Task: estimate the r²SCAN result for LiLaTc₂O₆ in R32.
Answer: conventional cell volume (hexagonal axes) 349.5 Å³ and number of formula units Z 3

Q: What does r2SCAN+rVV10 give for Ca₂Sn₃O₈ in C2/m?
A: The unit cell volume (Z = 2) is 356.7 Å³.

Q: What does GGA-PBEsol give for Ca₂ScTaO₆ in P4/mmm?
A: The unit cell volume is 128.1 Å³ and the number of atoms in the cell is 10.

Q: What does HSE06 give for KNaTeO₃ in P-3?
A: The unit-cell volume (12 atoms) is 221.5 Å³ and the volume per atom is 18.46 Å³.

Q: What does r2SCAN+U give for Ca₂MnNb₂O₈ in C2/c?
A: The unit cell volume is 654.2 Å³ and the number of atoms in the cell is 52.

Task: estimate the r²SCAN result for Cs₆O₂ClBr in Cmmm.
Answer: cell volume V 744.6 Å³ and number of atoms in the cell 20

Task: estimate the r2SCAN+SOC result for LaPdGaAl2 in Imm2.
Answer: unit cell volume (10 atoms) 202.7 Å³

Q: What does GGA-PBEsol give for PrAgAl3 in I4mm?
A: The unit cell volume (Z = 2) is 200.3 Å³.

Task: estimate the PET-OMat-S+D3(BJ) (machine-learned potential) result for zinc-blende HgTe.
Answer: cell volume V 281.4 Å³ and number of atoms in the cell 8

Task: estimate the r²SCAN result for YMg₂Rh₂ in P4/mbm.
Answer: cell volume V (Z = 2) 179.5 Å³

Q: What does r²SCAN give for AgZn₂Al in R-3m?
A: The unit-cell volume (hexagonal axes, 12 atoms) is 185.9 Å³ and the volume per atom is 15.49 Å³.

Q: What does MACE-MPA-0 (machine-learned potential) give for Y₂SiS in I4₁/amd?
A: The volume of the unit cell (Z = 4) is 372.6 Å³.

Task: estimate the SevenNet-l3i5 (machine-learned potential) result for Al₃V₃N₈ in Pm.
Answer: conventional cell volume (Z = 1) 173.1 Å³

Task: estimate the MS-PBEl result for V₂CTe in P6₃/mmc.
Answer: volume of the conventional unit cell (8 atoms) 110.0 Å³ and volume per atom 13.75 Å³

Task: estimate the GGA-PBE result for LiSbSeTe in P3m1.
Answer: conventional cell volume 104.9 Å³ and number of atoms in the cell 4

Q: What does r2SCAN+rVV10 give for Cd₆OS₅ in P-4m2?
A: The volume of the unit cell (12 atoms) is 278.0 Å³.

Task: estimate the r²SCAN result for PbSc2Te3Se in Pnma.
Answer: unit cell volume 830.2 Å³ and number of atoms in the cell 28

Q: What does GGA-PBE give for BaCaRu2O6 in Fm-3m?
A: The conventional cell volume is 504.5 Å³ and the number of formula units Z is 4.

Q: What does r²SCAN give for AgAlO2 in Pna21?
A: The volume of the conventional unit cell (Z = 4) is 203.7 Å³.

Task: estimate the r2SCAN+rVV10 result for LiVO₃ in C2/m.
Answer: conventional cell volume 258.6 Å³, number of atoms in the cell 20 and volume per atom 12.93 Å³

Task: estimate the WC result for RbO in P6₃/mmc.
Answer: volume of the unit cell 164.2 Å³ and number of atoms in the cell 8

Task: estimate the r²SCAN result for ZrIrIn2 in Cmcm.
Answer: cell volume (16 atoms) 326.4 Å³

Q: What does GGA-PBEsol give for ZrNb₂ in P-6m2?
A: The cell volume (3 atoms) is 56.85 Å³.

Task: estimate the GGA-PBEsol result for Sn4GeSi3 in Cm.
Answer: unit cell volume 437.4 Å³ and number of formula units Z 2

Q: What does r²SCAN give for CdZn₂O₃ in Cc?
A: The cell volume V (24 atoms) is 314.4 Å³.

Q: What does r²SCAN give for CdZn₄S₅ in Imm2?
A: The volume of the conventional unit cell (20 atoms) is 412.2 Å³.

Task: estimate the r²SCAN result for TlAg₂PbF₈ in P2/m.
Answer: unit cell volume 176.0 Å³ and number of formula units Z 1

Task: estimate the r²SCAN result for NaPtAu₂O₄ in C2/m.
Answer: conventional cell volume (16 atoms) 225.6 Å³

Q: What does r2SCAN+D3(BJ) give for Hf₂Pt₃ in I4/mmm?
A: The unit-cell volume (Z = 2) is 173.7 Å³ and the volume per atom is 17.37 Å³.

Q: What does PET-MAD-S 1.6 (machine-learned potential) give for ZnTiH₆ in Fm-3m?
A: The unit cell volume is 357.1 Å³ and the number of atoms in the cell is 32.

Task: estimate the r2SCAN+U+rVV10 result for Ni₇(PO₄)₆ in P-1.
Answer: cell volume (37 atoms) 388.1 Å³ and volume per atom 10.49 Å³

Q: What does GGA-PBEsol give for MoCr₃ in Cmcm?
A: The volume of the unit cell is 196.2 Å³, the number of atoms in the cell is 16 and the volume per atom is 12.26 Å³.